Computed values

## V2WMo5 (I4/mmm, no. 139)
r2SCAN results
V-site V_zz: 0.09 ×10²¹ V/m²
V quadrupolar asymmetry parameter η_Q: 0.27
size of the V NMR quadrupolar coupling C_Q: 0.110 MHz
frequency of the uppermost V NQR line: 0.023 MHz
W-site V_zz: 1.25 ×10²¹ V/m²
W quadrupolar asymmetry parameter η_Q: 0.00

## KNaCaMg5Si8O22F2 (C2, no. 5)
r2SCAN results
⟨q_Bader⟩(F): -0.91 e

## 1T-chromium ditelluride (P-3m1, no. 164)
r2SCAN+rVV10 results
sliding barrier ΔE_slide: 5.05 meV Å⁻²
energy barrier for interlayer sliding at the more resistant gap if two exist: 5.05 meV Å⁻²

## AsS2 (P21, no. 4)
r2SCAN+rVV10 shifted to the HSE06 gap results
n(589 nm) for E ⊥ bc: 3.07
n (E ∥ b, λ = 589 nm): 3.11
refractive index for 589 nm light polarised parallel to the c-axis: 3.18

## TiAl(101) on HfO2(101) (tetragonal zirconia structure)
r2SCAN+rVV10 results
remark: this method failed a lab check: a work of adhesion's change between two substrates
interfacial cleavage energy: 1.62 J/m2
adhesion energy W_ad (capped at twice the metal's surface energy): 1.62 J/m2
contact angle: 102 deg

## Sc2PtAg (P4/mmm, no. 123)
r2SCAN results
L*: 70
a* value: 7
yellowness (b*): 24
chroma in the CIE L*a*b* colour space: 25

## pyrite-type RuS2 (Pa-3)
r2SCAN results
pressure dependence ∂ν_i/∂P of the highest-frequency vibration: 3.5 cm-1/GPa
Grüneisen parameter of the highest-frequency mode: 1.51
γ_min for phonon modes with ω ≥ 50 cm-1: 0.89
K_0: 183 GPa

## Ba2CaIr (Immm, no. 71), 193Ir Mössbauer resonance
r2SCAN+rVV10 results
chemical isomer shift of Ir relative to iridium metal: 3.10 mm/s

## La2YAl (P4mm, no. 99)
r2SCAN results
magnetization M: 0.00 μ_B/atom

## In0.75Ga0.25N (P63mc, no. 186), random-alloy phase
r2SCAN results
volume: 14.4 Å^3/atom

## CoSbTe (Pmn21, no. 31)
r2SCAN results
compression modulus: 100 GPa

## Ti3Nb3Al2C4 (P-3m1, no. 164)
PET-MAD-S 1.6 (machine-learned potential) results
compression modulus: 176 GPa

## Ti3Mo3B4 (Amm2)
r2SCAN results
shear elastic modulus: 183 GPa
tensile modulus: 442 GPa

## Hg5ZnSe2Te4 (P3m1, no. 156)
Stillinger-Weber (force field) results
volume: 30.9 Å^3/atom

## Fe3Ni12Cu (P4/mmm, no. 123)
r2SCAN results
ρλ product along the least favorable axis: 11.0 ×10⁻¹⁶ Ω m²
spin polarization of the current: 72 %

## BeZn2Se2Te (P3m1, no. 156), neutral vacant tellurium site (Va(Te)), 24 atoms per supercell
DD-r2SCANH results
calculated largest E_g near the Fermi energy: 2.603 eV
calculated highest occupied to lowest unoccupied eigenvalue gap: 2.603 eV